When krautite (MnHAsO4·H2O) is calculated with r2SCAN+U+rVV10 shifted to the HSE06 gap, the threshold energy for direct absorption of 1 per micrometer is 4.65 eV, the calculated absorption threshold measured from the band-gap energy is 0.89 eV, the threshold energy for direct absorption of 10 per micrometer is 5.60 eV, the α_direct at λ = 589 nm is 0.00 per μm and the ideal PCE at 0.5 μm absorber thickness (direct transitions only) is 0.0 %.

We ran r2SCAN shifted to the HSE06 gap on Ag6SbAsS6 (space group R3, #146) and found that its calculated absorption threshold measured from the band-gap energy is 0.72 eV, its threshold energy for direct absorption of 10 per micrometer is 2.90 eV, its α_direct at λ = 589 nm is 0.00 per μm and its ideal PCE at 0.5 μm absorber thickness (direct transitions only) is 8.1 %.

We ran r2SCAN on NaCm2F8 (space group C2/m, #12) and found that its energy of formation including the spin-orbit interaction is -3.699 eV atom⁻¹ and its density of states at the Fermi level with spin-orbit coupling is 0.66 per eV per atom.

When Ta2Nb6W (space group P-1, #2) is calculated with r2SCAN, the B0 is 193 GPa.

When NiCoRhO4 (space group P4_122, #91) is calculated with HSE06, the largest absolute integrated magnetization in any Co atomic sphere is 2.53 μB, the largest absolute integrated magnetization in any Ni atomic sphere is 1.63 μB and the largest absolute integrated magnetization in any Rh atomic sphere is 0.54 μB.

We ran r2SCAN on the (100) surface of CaIrGa3 (space group I4mm) (8.4 Å film) and found that its near-Fermi-level density of states (DOS, window half-width ≈ 0.2 eV) is 0.514 states/eV per atom.

When the (101) surface of MnSn3O8 (space group P21/c) is calculated with r2SCAN+rVV10, the specific surface energy is 1.6 J/m2.

When Ca3La4O9 (space group R3) is calculated with r2SCAN, the energy above the hull (EAH) is 186 meV/atom, the cohesive energy Ec is 6.29 eV atom⁻¹ and the mass per unit volume is 4.88 g/cc.

We ran r2SCAN on RbRh(SO4)2 (space group C2/m, #12) and found that its r2SCAN band gap without spin-orbit coupling is 1.83 eV.

When a defect pair of substitutional scandium on the gallium site and interstitial fluorine in hexagonal gallium nitride is calculated with HSE06 (remark: Sc_Ga–F_i(+1) can rearrange into a lower defect; Sc_Ga–F_i can rearrange into a lower defect; the host may rearrange around Sc_Ga–F_i(+1)), the total magnetization for charge state q = +1 is 0 μB.

We ran r2SCAN+rVV10 on UAsSe4 (space group P2/m) and found that its energy above the hull (EAH) is 104 meV/atom, its cohesive energy Ec is 4.05 eV atom⁻¹, its mass per unit volume is 6.32 g/cc and its energy of formation including the spin-orbit interaction is -0.760 eV atom⁻¹.

When In5P3S3 (space group Pmm2, #25) (T = 600 K) is calculated with r2SCAN+rVV10, the κph is 2.4 W/m·K, the phonon thermal conductivity of the isotopically pure crystal is 2.4 W/m·K, the κph with boundary scattering for 100 nm grains is 1.7 W/m·K, the phonon thermal diffusivity is 1.6 mm²/s, the ρc_v is 1.54 MJ/(m³ K) and the anharmonic linewidth/frequency (heat-capacity-weighted, %) is 3.5.

We ran r2SCAN with HSE06 band edges on an antimony monovacancy in YNiSb (space group F-43m, #216) and found that its number of unpaired spins in charge state +1 is 0.00 and its number of unpaired spins in charge state 0 is 1.

We ran HISS on In4Ga3Sb7 (space group Cm, #8) and found that its calculated largest gap near EF is 0.311 eV and its calculated ε(lowest unoccupied) − ε(highest occupied) is 0.311 eV.

We ran r2SCAN on zinc-blende gallium phosphide and found that its mean Bader charge on gallium atoms is 0.91 e and its mean Bader charge on phosphorus atoms is -0.91 e.

We ran r2SCAN on SrCaCuGe2Si (space group Fmmm, #69) and found that its Bader volume averaged over Sr sites is 19.1 Å3, its Bader volume averaged over Ca sites is 14.8 Å3, its Bader volume averaged over Cu sites is 20.2 Å3, its Bader volume averaged over Ge sites is 27.1 Å3 and its Bader volume averaged over Si sites is 25.2 Å3.

When Pd6CuZn2 (space group P4_2/mnm, #136) is calculated with r2SCAN, the magnetic moment per atom is 0.0 μB/atom.

We ran r2SCAN on Mo15Se19 (space group R-3c, #167) and found that its imaginary part of the dielectric constant due to interband transitions at 0.5 eV is 26, its imaginary part of the dielectric constant due to interband transitions at 0.75 eV is 16, its imaginary part of the dielectric constant due to interband transitions at 1 eV is 8.1, its imaginary part of the dielectric constant due to interband transitions at 1.25 eV is 5.5, its imaginary part of the dielectric constant due to interband transitions at 1.5 eV is 6.0 and its imaginary part of the dielectric constant due to interband transitions at 2 eV is 8.6.

We ran r2SCAN on HfZrSi2 (space group Amm2) and found that its electron-phonon coupling strength λ is 0.170 and its electron mean free path at 300 K is 19.45 nm.

We ran r2SCAN on Pd4CuHg3 (space group P4/mmm, #123) and found that its B0 is 138 GPa.

We ran r2SCAN on Sc3Hf2N4 (space group C2/m, #12) and found that its DOS at EF is 0.31 per eV per atom.

We ran r2SCAN on K3BAsP (space group Cc, #9) and found that its hole eff. mass (directional harmonic avg.) is 1.117 m_e, its maximum zone-centre phonon frequency ω_max of the modelled cell is 1077 1/cm and its E_mix (ref. K3BP2 and K3BAs2, both C2/c) is -0.202 meV/atom.

When gallium monoxide (space group Imm2, #44) (T = 300 K) is calculated with r2SCAN, the phonon frequency below which 50% of the heat is carried for a grain size of 100 nm is 103 1/cm and the phonon frequency below which 90% of the heat is carried for a grain size of 100 nm is 199 1/cm.

When TiN(001) on Li2SiO3(100) (lithium metasilicate type) is calculated with r2SCAN+rVV10 (remark: this method failed a lab check: a work of adhesion's change between two substrates), the work of separation is 0.580 J/m2, the work of adhesion (limited to the metal's work of cohesion) is 0.579 J/m2 and the wetting angle θ is 132 deg.